Formula	Symmetry	Functional	Volume of the unit cell [Å³]	Number of formula units Z	Volume per atom [Å³]
Zn₂SrBa₃P₂Sb₂	Pm, #6	HSE12s	334.2	1	33.42